First-principles data

Task: estimate the r²SCAN+rVV10 result for Fm-3m potassium fluoride (100) with a Fm-3m calcium fluoride (110) overlayer.
Answer: work of separation W_sep 0.772 J/m², shortest interatomic distance across the interface 2.36 Å and interfacial dipole 1.43 eV

Task: estimate the r²SCAN+rVV10 result for Fm-3m Li2S(111) on F-43m InP(111)B, fit 2.
Answer: work of separation W_sep 0.765 J/m², shortest interatomic distance across the interface 2.41 Å and interfacial dipole -0.784 eV

Q: What does r²SCAN+rVV10 give for Immm LiC(011) with a F-43m cadmium selenide (110) overlayer?
A: The work of separation W_sep is 0.438 J/m², the shortest interatomic distance across the interface is 2.31 Å and the interfacial dipole is 1.74 eV.

Task: estimate the r²SCAN+rVV10 result for Pm-3m NdZn(110) with a Pnma dinickel silicide (100) overlayer.
Answer: work of separation W_sep 3.42 J/m², shortest interatomic distance across the interface 2.38 Å and work function of Ni2Si minus that of NdZn 1.28 eV

Task: estimate the r²SCAN+rVV10 result for P213 PtAl(110) with a P6222 tantalum digermanide (10-10) overlayer.
Answer: work of separation W_sep 3.61 J/m², shortest interatomic distance across the interface 2.52 Å and work function of TaGe2 minus that of PtAl -0.85 eV

Task: estimate the r²SCAN+rVV10 result for P63/mmc molybdenum ditelluride (0001) with a Fm-3m lithium oxide (111) overlayer.
Answer: work of separation W_sep 0.331 J/m², shortest interatomic distance across the interface 2.97 Å and interfacial dipole -0.598 eV

Q: What does r²SCAN+rVV10 give for Im-3m sodium(110) with a P6/mmm LaGa2(10-11) overlayer?
A: The work of separation W_sep is 0.92 J/m², the shortest interatomic distance across the interface is 3.03 Å and the work function of LaGa2 minus that of Na is 0.76 eV.

Task: estimate the r²SCAN+rVV10 result for Fm-3m argon(111) with an I41/amd yttrium orthovanadate (100) overlayer.
Answer: work of separation W_sep 0.12 J/m², shortest interatomic distance across the interface 3.38 Å and interfacial dipole 0.06 eV

Q: What does r²SCAN+rVV10 give for P63/mmc scandium monotelluride (10-11) with a Fm-3m aluminum(100) overlayer, fit 3?
A: The work of separation W_sep is 1.74 J/m², the shortest interatomic distance across the interface is 2.86 Å and the work function of Al minus that of ScTe is 0.800 eV.

Q: What does r²SCAN+rVV10 give for F-43m zinc telluride (110) with an Ia-3d gadolinium gallium garnet (110) overlayer?
A: The work of separation W_sep is 0.762 J/m², the shortest interatomic distance across the interface is 1.91 Å and the interfacial dipole is -0.667 eV.

Q: What does r²SCAN+rVV10 give for I-4 zinc aluminum telluride (100) with a R-3m CuRhO2(01-12) overlayer, fit 2?
A: The work of separation W_sep is 0.434 J/m², the shortest interatomic distance across the interface is 2.44 Å and the interfacial dipole is -0.536 eV.

Q: What does r²SCAN+rVV10 give for bilayer CoSb2O3Br2?
A: The ideal work of separation is 0.254 J/m², the interlayer sliding stiffness is 10.5 GPa/nm and the van der Waals gap (nucleus to nucleus) is 2.05 Å.

Task: estimate the r²SCAN+rVV10 result for P63/mmc titanium(0001) with a Fddd titanium digermanide (010) overlayer.
Answer: work of separation W_sep 3.89 J/m², shortest interatomic distance across the interface 2.55 Å and work function of TiGe2 minus that of Ti -0.0277 eV

Task: estimate the r²SCAN+rVV10 result for Fd-3m silicon(110) with a Pm-3m scandium fluoride (100) overlayer.
Answer: work of separation W_sep 1.02 J/m², shortest interatomic distance across the interface 1.74 Å and interfacial dipole 0.282 eV

Task: estimate the r²SCAN+rVV10 result for F-43m LiZnP(110) on Fd-3m Ge(110).
Answer: work of separation W_sep 1.77 J/m², shortest interatomic distance across the interface 2.42 Å and interfacial dipole -1.06 eV

Q: What does r²SCAN+rVV10 give for Pnma dicalcium germanide (001) with a Fm-3m platinum(111) overlayer (remark: this method failed a lab check: work of separation)?
A: The work of separation W_sep is 2.98 J/m².